DFT results

r²SCAN gives GeNb4Se4Si3 (I-42m, No. 121) a density of states within about 0.4 eV of the Fermi energy of 0.410 states/eV per atom.

r²SCAN predicts that CoGaNi3 (R-3m, No. 166) has an atomic volume of 11.1 Å³ per atom.

r2SCAN+U predicts that CuFe3O16P4 (Pm, No. 6) has a hull distance of 47 meV per atom and a theoretical density of 3.75 g/cm³.

r2SCAN with HSE06 band edges gives a silver-on-gallium antisite (Ag_Ga) in AgGaGeS4 (I-4, No. 82) a dFC (hole capture, initial charge state -2) of 0.17 eV and an emission linewidth at 300 K for hole capture by the -2 charge state of 0.22 eV.

LDA (VWN) predicts that In2TiY2 (Immm, No. 71) (cell parameters taken from Y2ScIn2) has a calculated bandgap energy of 0.00 eV.

r²SCAN gives GaCr5S8 (Cm) an atomic volume of 18.3 Å³ per atom.

GGA-PBEsol predicts that MnNa2Se4Sn (I-4, No. 82) has a largest single-site spin moment (m_max) of 4.106 Bohr magnetons, an optical transition energy (median) of 3.979 eV and a hole effective mass (harmonic mean over directions) of 6.928 m_e.

r²SCAN predicts that Al2MgZr (P4/mmm, No. 123) has an E_form of -0.40 eV atom⁻¹.

r²SCAN predicts that GaMoTi2 (P4/mmm, No. 123) has a ρλ product along the least favorable axis of 17.7 ×10⁻¹⁶ Ω m².

r2SCAN+rVV10 gives F-43m GaAs(110) on Cm ScAl3N4(010) [wurtzite (11-20)] a work of separation (WoS) of 1.07 J m-2, a shortest film–substrate distance of 1.91 Å and an interfacial dipole of 1.21 eV.

r²SCAN gives O8Rb3Se2Tl (P-3m1, No. 164) a minimum Se–O interatomic distance of 1.63 Å, a minimum Rb–O interatomic distance of 2.70 Å and a minimum Tl–O interatomic distance of 2.70 Å.

r²SCAN gives Hf3OZn (Cmcm, No. 63) a plasma frequency of 3.80 eV, a root mean square (RMS) electron velocity on the Fermi surface of 4.21 ×10⁵ m/s, an electrical resistivity times electron MFP of 15.0 ×10⁻¹⁶ Ω m², a lowest Drude plasma frequency of 2.24 eV, a plasma frequency along the direction where it is highest of 5.37 eV and a ρλ product along the best axis of 8.03 ×10⁻¹⁶ Ω m².